Computed values

compound, space group, system, functional, remark, Seebeck coefficient at 600 K (doping 1e+18 per cm³) [μV/K], Seebeck coefficient at 600 K (doping 1e+19 per cm³) [μV/K], Seebeck coefficient at 600 K (doping 1e+20 per cm³) [μV/K], Seebeck coefficient at 600 K (doping 1e+21 per cm³) [μV/K]
Cs2TeI6, Fm-3m, holes, HSE06 with spin–orbit coupling, -, 718, 520, 321, 123
LiUO2(AsO4)·4H2O, "P4/n, tetragonal", electrons as charge carriers, HSE06 with spin–orbit coupling, "The electrons are so heavy that they may hop rather than move in bands, which the calculation assumes", -839, -641, -442, -244
Ca3As2P, P-62m, holes, HSE06 with spin–orbit coupling, -, -55, 290, 150, 54
CaAu2O4, I41/a, electrons, HSE06 with spin–orbit coupling, -, -696, -497, -301, -118